Calculated properties

Crystal & Space group & Method & Wavenumber of the lowest-lying optical phonon at the Brillouin zone centre (negative if imaginary) [cm^-1] & Orientation-averaged linear thermal expansion coefficient α_L(300 K) [10⁻⁶/K] & Heat-capacity-weighted average of the mode Grüneisen parameters at room temperature & C_p at room temperature [J/(mol K)] & S_298.15 [J/(mol K)] \\
\hline
AuAgIn & F-43m & DFT-PBEsol & 110.2 & 12.94 & 1.805 & 75.60 & 146.55 \\